AlFe2B2 MAB phase | r²SCAN | abs. cross section per particle volume (small sphere in water, 400–700 nm) 12 μm²/μm³ | abs. cross section per particle volume (small sphere in water, 700–1350 nm) 4.4 μm²/μm³
BaPdAl in P4/nmm | r2SCAN+rVV10 | number of electrons in occupied 5p states per Ba atom 6.0 | occupied Ba 5p band centre relative to EF -14.07 eV | number of electrons in occupied 4d states per Pd atom 9.4 | occupied Pd 4d band centre relative to EF -3.56 eV | number of electrons in occupied 3p states per Al atom 2.2 | occupied Al 3p band centre relative to EF -3.08 eV
SrSb2Te4 in Pnma | r²SCAN | ρ 5.73 g/cc | energy relative to competing phases 55 meV per atom | cohesion energy 2.90 eV atom⁻¹
RbSi2O4(OH) in Pna21 | r²SCAN | cell volume per atom 14.2 Å^3/atom
Pt2Se in P2_1/m | r2SCAN+rVV10 | cell volume per atom 18.2 Å^3/atom
GeSb2Te4 in R3m, (10-17) surface | r2SCAN+rVV10 (remark: may be polar) | γ_surf 0.40 J/m^2
PtSrGe3 in I4mm, pressurized to 5 GPa | MACE-MPA-0 (machine-learned potential) (remark: without LO-TO splitting) | highest-frequency Γ mode without LO–TO splitting 217 cm^-1
Tl4K3I8 in C2/m | HSE06 | magnitude of the largest Tl magnetic moment within atomic spheres 0.24 Bohr magnetons